DFT results

AMSET without the carriers' screening of phonons (r2SCAN's bands fitted to HSE06's, with spin-orbit coupling) predicts that tetragonal Ag2BeGeO4 [I-4, No. 82] has a mobility of electrons at 600 K by AMSET of 21 cm²/(V s), a peak power factor with electrons at 600 K by AMSET of 2.3 μW/(cm K²), a Seebeck coefficient with 10¹⁹ electrons per cm³ at 600 K by AMSET of -241 μV/K, a peak figure of merit with electrons at 600 K for an assumed lattice of 0.12, a mobility of electrons at 600 K by AMSET along the second-best axis of 21 cm²/(V s) and a rate at which polar phonons scatter electrons in the pure crystal at 600 K of 228.5 per ps.